First-principles data

Q: What does r2SCAN, harmonic, at constant volume give for BaCu₄Se₃ [Cmcm]?
A: The harmonic heat capacity CV at 298 K (r2SCAN) is 193.6 J/(mol K).

Q: What does r2SCAN+rVV10, harmonic give for barium thorate (BaThO₃) [R3c]?
A: The upper bound over lower bound of the lowest forbidden phonon frequency range (DFT-r2SCAN, 1 if there is none) is 1.05, the zero-point energy (r2SCAN) is 42.5 meV/atom and the DFT (r2SCAN) vibrational entropy at T = 298 K is 156.0 J/(mol K).

Task: estimate the r²SCAN result for CuSbO₃F [P1̄].
Answer: lattice vibrational entropy at 50 K 8.4 J/(mol K), lattice vibrational entropy at 100 K 30.6 J/(mol K), lattice vibrational entropy at 200 K 79.8 J/(mol K), lattice vibrational entropy at 298 K 121.8 J/(mol K), lattice vibrational entropy at 600 K 211.2 J/(mol K) and lattice vibrational entropy at 1000 K 284.4 J/(mol K)

Q: What does PBEsol+DMFT give for TaTi2N3 [P63mc]?
A: The linear specific heat coefficient γ is 4.242 mJ/(mol K²).

Task: estimate the r²SCAN result for Li₅PtO₅ [C2/m].
Answer: energy above the convex hull 48 meV/atom, cohesive energy per atom 4.11 eV per atom, N(EF) 0.26 per eV per atom, bare Sommerfeld coefficient 6.8 mJ/(mol K²), D_calc 4.99 g/cm^3 and SOC-corrected formation energy -1.611 eV per atom

Task: estimate the r2SCAN+rVV10 result for amorphous Si oxynitride with 14% N (remark: a learned potential made the glass; the cells have voids).
Answer: lattice vibrational entropy at room temperature 1.56 k_B per atom and E_ZPE 106 meV/atom

Task: estimate the r2SCAN+U, harmonic, at constant volume result for cobalt oxyhydroxide (CoO(OH)) [Pnma].
Answer: r2SCAN+U harmonic constant-volume heat capacity at 298 K 51.2 J/(mol K)

Q: What does r2SCAN+rVV10 give for germanium monoxide (GeO) [Pmn2₁]?
A: The lattice vibrational entropy at 50 K is 5.4 J/(mol K), the lattice vibrational entropy at 100 K is 15.2 J/(mol K), the lattice vibrational entropy at 200 K is 34.2 J/(mol K), the lattice vibrational entropy at 298 K is 49.2 J/(mol K), the lattice vibrational entropy at 600 K is 80.4 J/(mol K) and the lattice vibrational entropy at 1000 K is 105.0 J/(mol K).
Measurements on GeO (phase not stated) find a standard entropy of 50.2 J/(mol K) (298 K).